Simulation summary

At the r²SCAN+U level, magnesium vanadium oxide (Mg$_4$VO$_5$) in R$\bar{3}$m, No. 166 (temperature: 300) shows a share of the heat-carrying phonons' scattering that is by four-phonon collisions at 300 K by the Boltzmann equation in r2SCAN+U of 8.1 %, a free path beyond which half of the heat is carried at 300 K by the Boltzmann equation in r2SCAN+U of 22.7 nm and a rise in the lattice thermal conductivity in r2SCAN+U at 300 K with one isotope of each element of 9.4 %.